Computed values

rhombohedral ordered Sr0.5Ca0.5S (space group R-3m, rhombohedral) | r2SCAN | unit cell volume (hexagonal axes): 304.6 Å³ | number of atoms in the cell: 12 | volume per atom: 25.38 Å³
MoCr2 (space group Fd-3m) | PBE | unit cell volume (Z = 8): 316.4 Å³ | volume per atom: 13.18 Å³
hexagonal ordered Co2Si0.5Ge0.5 (space group P-6m2, hexagonal) | RPBE | unit cell volume (6 atoms): 68.23 Å³
NbMo2Si6 (space group C222) | LDA | unit cell volume: 242.2 Å³ | number of atoms in the cell: 18
tetragonal RbLiCdSe2 (space group I-4m2, tetragonal) | PET-MAD-S 1.6+D3(BJ) (machine-learned potential) | unit cell volume: 262.0 Å³ | number of atoms in the cell: 10 | volume per atom: 26.20 Å³
trigonal ordered CdS0.5Se0.5 (space group P3m1, trigonal) | Stillinger-Weber (force field) | unit cell volume (4 atoms): 104.9 Å³
tetragonal ordered Rb1.5Na0.5S (space group P-4m2, tetragonal) | r2SCAN | unit cell volume: 213.4 Å³ | number of atoms in the cell: 6
fcc Cu | PBE+D3 | unit cell volume (4 atoms): 45.38 Å³
tetragonal TlNbOBr4 (space group P4, tetragonal) | r2SCAN | unit cell volume: 209.7 Å³ | number of atoms in the cell: 7
Ba2SrZr2TiO9 (space group P-3m1) | SevenNet-0 (machine-learned potential) | unit cell volume: 215.5 Å³ | number of formula units Z: 1
tetragonal WSi2 (space group I4/mmm) | SevenNet-0 (machine-learned potential) | unit cell volume: 82.21 Å³ | number of atoms in the cell: 6
D019 Fe3Ga (space group P63/mmc) | LDA | unit cell volume: 88.66 Å³ | number of atoms in the cell: 8